Calculated properties

Calculations on CsHgBiF6 (P312) with r2SCAN yield a lowest optical phonon at the zone centre (negative if imaginary) of -36.95 cm⁻¹, a mean electronic relative permittivity of 2.330, a long-wavelength refractive index (mean over directions) of 1.526 and a birefringence (extraordinary less ordinary index) of -0.139. Calculations on MgTl2O2 (R-3m) with rev-vdW-DF2 yield an elastic constant C13 of 14.10 GPa, an elastic constant C33 of 47.60 GPa, an elastic constant C44 of 8.26 GPa and a Poisson's ratio (Hill average) of 0.294.